First-principles data

MS2 predicts that Ba2B6O9(OH)4 (P21) has a volume of the unit cell (Z = 2) of 497.0 Å³.
DFT (PBEsol) predicts that Sr2(CO3)(SeO3) (P21/m) has a cell volume V (20 atoms) of 281.0 Å³.
r2SCAN+D3(BJ) predicts that Se (C2221) (remark: doubtful: it relaxed to a cell whose proportions differ from the given one's by over 8%) has a unit cell volume of 231.6 Å³ and a number of atoms in the cell of 8.
DFT (r2SCAN) gives ZrSb2 (Pnma) a volume of the unit cell (12 atoms) of 291.4 Å³.